Calculations on Fe2CoPt5Ni4 [P1] with r2SCAN (remark: another spin order may be lower) yield a magnetic moment of 13.38 μB per formula unit.
Calculations on SrZr2Ga2O [Pmmn] with r2SCAN yield a magnetic moment of 0.00 μB per formula unit.
Calculations on Na2ZrF6 (sodium hexafluorozirconate(IV)) [P312] with r2SCAN0 yield a magnetic moment of 0.00 μB per formula unit.
With r2SCAN+rVV10, we obtain for Ca(NH2)2 (calcium diamide) [P2_1/c] a magnetic moment of 0.00 μB per formula unit.
With HSE03, we obtain for rutile MnF2 [P42/mnm] a magnetic moment of 0.00 μB per formula unit.
Calculations on TiAlO3 [Pnma] with r2SCAN (remark: other calculations of this phase find no net moment) yield a magnetic moment of 1.0 μB per formula unit.
Calculations on MnPt3Ga2 [P-3m1] with WC (remark: not the ground state) yield a magnetic moment of 4.03 μB per formula unit.
With r2SCAN, we obtain for orthorhombic scandium tungstate a magnetic moment of 0.00 μB per formula unit.
Calculations on NdGeTaO6 [P312] with r2SCAN (remark: 4f moments left out) yield a magnetic moment of 0.00 μB per formula unit.
Calculations on Heusler MnNi2Sb with r2SCAN+rVV10 yield a magnetic moment of 4.21 μB per formula unit.
With PBE, we obtain for V3WB4 [Pmm2] a magnetic moment of 0.00 μB per formula unit.
Calculations on Cs2RbAuF6 [I4/mmm] with r2SCAN+rVV10 yield a magnetic moment of 0.00 μB per formula unit.
With r2SCAN, we obtain for CuAl4O8H3 [R-3m] a magnetic moment of 0.00 μB per formula unit.
With r2SCAN+rVV10, we obtain for Pr2TiAlO6 [R-3] (remark: doubtful: the cell isn't fully relaxed; another spin order may be lower) a magnetic moment of 5.0 μB per formula unit.
Calculations on CuCd2InS4 [I-42m] with r2SCAN yield a magnetic moment of 0.00 μB per formula unit.
With r2SCAN+U, we obtain for Fe9NbO16 [Pc] a magnetic moment of 0.00 μB per formula unit.
With HSE12s, we obtain for Mn4PSb2As [Pm] (remark: another spin order may be lower) a magnetic moment of 14.26 μB per formula unit.
With AM05, we obtain for MoAu5 [Cmmm] (remark: not the ground state) a magnetic moment of 1.82 μB per formula unit.
With r2SCAN, we obtain for Na2Cu2CrTe4 [C2/m] (remark: other calculations of this phase find no net moment) a magnetic moment of 2.87 μB per formula unit.
With WC, we obtain for PdNi2Ga [P4/mmm] a magnetic moment of 0.74 μB per formula unit.
With PBE, we obtain for Cs2AgF4 [Cmce] a magnetic moment of 1.00 μB per formula unit.
Calculations on Pt3Th2Cl14 [C2/m] with PBE yield a magnetic moment of 0.00 μB per formula unit.
With r2SCAN, we obtain for Ca2GaON [P4/nmm] a magnetic moment of 0.00 μB per formula unit.
Calculations on La8Fe4Ti4GeAsP2N12 [Pmm2] with r2SCAN (remark: the magnetic order is undecided) yield a magnetic moment of 0.91 μB per formula unit.